First-principles data

C15 HfZn2 (space group Fd-3m) was studied in r2SCAN, where its solar-weighted absorptance of a planar surface equals 40 %, its −ε′/ε″ (555 nm) equals 0.36, its reflectance (555 nm) equals 56 %, its T_vis (daylight, 10 nm thick film) equals 30 %, its absolute reflectance anisotropy between polarizations at 555 nm equals 0 points and its ratio of the two largest principal plasma energies (smaller/larger) equals 1. rhombohedral AgSn5Sb3P (space group R3m) was studied in r2SCAN, where its solar-weighted absorptance of a planar surface equals 21 %, its −ε′/ε″ (633 nm) equals 0.90, its reflectance (633 nm) equals 79 %, its T_vis (daylight, 10 nm thick film) equals 11 %, its absolute reflectance anisotropy between polarizations at 633 nm equals 1 points and its mean imaginary relative permittivity ε″ due to interband transitions in the 800–2500 nm range equals 89.2. Within r2SCAN+rVV10, orthorhombic ZrSb2 (space group Pnma) is found to have a solar-weighted absorptance of a planar surface of 47 %, a −ε′/ε″ (633 nm) of 0.00 and a reflectance (633 nm) of 51 %. Within r2SCAN, orthorhombic NbFeSi (space group Pnma) is found to have a solar-weighted absorptance of a planar surface of 44 %, a −ε′/ε″ (633 nm) of 0.00, a reflectance (633 nm) of 53 %, an absolute reflectance anisotropy between polarizations at 633 nm of 6 points and a ratio of the two largest principal plasma energies (smaller/larger) of 0.98. Within r2SCAN, tetragonal Li3Pt2Sb2 (space group P-4m2) is found to have a solar-weighted absorptance of a planar surface of 28 %, a −ε′/ε″ (633 nm) of 3.30, a reflectance (633 nm) of 83 %, a T_vis (daylight, 10 nm thick film) of 73 %, an absolute reflectance anisotropy between polarizations at 633 nm of 1 points and a ratio of the two largest principal plasma energies (smaller/larger) of 1. Rb4Au7Tl2 (space group R-3m) was studied in r2SCAN, where its solar-weighted absorptance of a planar surface equals 50 %, its −ε′/ε″ (633 nm) equals 0.00, its reflectance (633 nm) equals 51 %, its T_vis (daylight, 10 nm thick film) equals 28 %, its absolute reflectance anisotropy between polarizations at 633 nm equals 2 points and its ratio of the two largest principal plasma energies (smaller/larger) equals 0.83. C15 MgZn2 was studied in r2SCAN, where its solar-weighted absorptance of a planar surface equals 22 %, its −ε′/ε″ (250 nm) equals 3.32, its reflectance (250 nm) equals 82 %, its T_vis (daylight, 10 nm thick film) equals 9 % and its absolute reflectance anisotropy between polarizations at 250 nm equals 0 points. orthorhombic MoPt2 (space group Immm) was studied in r2SCAN, where its solar-weighted absorptance of a planar surface equals 34 %, its −ε′/ε″ (633 nm) equals 0.00, its reflectance (633 nm) equals 60 % and its T_vis (daylight, 10 nm thick film) equals 10 %. Within r2SCAN, hexagonal ScNi4B (space group P6/mmm) is found to have a solar-weighted absorptance of a planar surface of 35 %, a −ε′/ε″ (250 nm) of 0.30, a reflectance (250 nm) of 44 % and a T_vis (daylight, 10 nm thick film) of 21 %. trigonal Zr2NBr2 (space group P-3m1) was studied in r2SCAN, where its solar-weighted absorptance of a planar surface equals 55 %, its −ε′/ε″ (633 nm) equals 0.00, its reflectance (633 nm) equals 42 % and its T_vis (daylight, 10 nm thick film) equals 59 %. CaNbPt (space group F-43m) was studied in r2SCAN, where its solar-weighted absorptance of a planar surface equals 45 %, its −ε′/ε″ (633 nm) equals 0.27, its reflectance (633 nm) equals 55 % and its T_vis (daylight, 10 nm thick film) equals 34 %. Within r2SCAN, tetragonal YNi2Si2 (space group I4/mmm) is found to have a solar-weighted absorptance of a planar surface of 42 %, a −ε′/ε″ (633 nm) of 0.13, a reflectance (633 nm) of 48 %, an absolute reflectance anisotropy between polarizations at 633 nm of 10 points and a ratio of the two largest principal plasma energies (smaller/larger) of 0.78. Within r2SCAN, tetragonal BaNi2Ge2 (space group I4/mmm) is found to have a solar-weighted absorptance of a planar surface of 46 % and a T_vis (daylight, 200 nm thick film) of 0.0 %. SrPd3B2 (space group P6/mmm) was studied in r2SCAN, where its solar-weighted absorptance of a planar surface equals 45 %, its −ε′/ε″ (532 nm) equals 0.51, its reflectance (532 nm) equals 56 %, its T_vis (daylight, 10 nm thick film) equals 28 % and its absolute reflectance anisotropy between polarizations at 532 nm equals 33 points. Within r2SCAN, Sr3PdGa5 (space group P-62m) is found to have a solar-weighted absorptance of a planar surface of 43 %, a −ε′/ε″ (633 nm) of 0.67, a reflectance (633 nm) of 64 %, a T_vis (daylight, 10 nm thick film) of 46 %, an absolute reflectance anisotropy between polarizations at 633 nm of 34 points and a mean imaginary relative permittivity ε″ due to interband transitions in the 800–2500 nm range of 24.2. Within r2SCAN, LuPtP (space group P-6m2) is found to have a solar-weighted absorptance of a planar surface of 52 %, a −ε′/ε″ (633 nm) of 0.00, a reflectance (633 nm) of 46 %, a T_vis (daylight, 10 nm thick film) of 35 % and an absolute reflectance anisotropy between polarizations at 633 nm of 15 points. tetragonal Ca2CuN2 (space group I4/mmm) was studied in r2SCAN, where its solar-weighted absorptance of a planar surface equals 72 % and its T_vis (daylight, 200 nm thick film) equals 18 %. Within r2SCAN, tetragonal PdPtIn4 (space group P4/mmm) is found to have a solar-weighted absorptance of a planar surface of 24 %, a −ε′/ε″ (633 nm) of 1.69, a reflectance (633 nm) of 76 % and a T_vis (daylight, 10 nm thick film) of 46 %. Within r2SCAN, tetragonal RbPt2B2 (space group I4/mmm) is found to have a solar-weighted absorptance of a planar surface of 50 %, a −ε′/ε″ (633 nm) of 0.54, a reflectance (633 nm) of 49 %, a T_vis (daylight, 10 nm thick film) of 66 % and an absolute reflectance anisotropy between polarizations at 633 nm of 45 points. Within r2SCAN, trigonal Dy2Sc3S6 (space group P-31c) is found to have a solar-weighted absorptance of a planar surface of 65 %, a T_vis (daylight, 200 nm thick film) of 5 % and a ratio of the two largest principal plasma energies (smaller/larger) of 1. Within r2SCAN, trigonal Pt2Ga3 (space group P-3m1) is found to have a solar-weighted absorptance of a planar surface of 44 %, a −ε′/ε″ (633 nm) of 0.00, a reflectance (633 nm) of 47 %, a T_vis (daylight, 10 nm thick film) of 22 %, an absolute reflectance anisotropy between polarizations at 633 nm of 5 points and a ratio of the two largest principal plasma energies (smaller/larger) of 1. Within r2SCAN+rVV10, trigonal Hf2NCl2 (space group P-3m1) is found to have a solar-weighted absorptance of a planar surface of 48 %, a −ε′/ε″ (633 nm) of 0.17, a reflectance (633 nm) of 55 % and an absolute reflectance anisotropy between polarizations at 633 nm of 37 points. tetragonal BaPd2Ge2 (space group I4/mmm) was studied in r2SCAN, where its solar-weighted absorptance of a planar surface equals 42 %, its −ε′/ε″ (633 nm) equals 0.55, its reflectance (633 nm) equals 63 %, its T_vis (daylight, 10 nm thick film) equals 39 %, its absolute reflectance anisotropy between polarizations at 633 nm equals 11 points and its mean imaginary relative permittivity ε″ due to interband transitions in the 800–2500 nm range equals 13.7. trigonal Pt3Pb2Te2 (space group P-3m1) was studied in r2SCAN+rVV10, where its solar-weighted absorptance of a planar surface equals 37 %, its −ε′/ε″ (1064 nm) equals 0.58, its reflectance (1064 nm) equals 71 %, its T_vis (daylight, 10 nm thick film) equals 21 %, its absolute reflectance anisotropy between polarizations at 1064 nm equals 15 points and its ratio of the two largest principal plasma energies (smaller/larger) equals 1.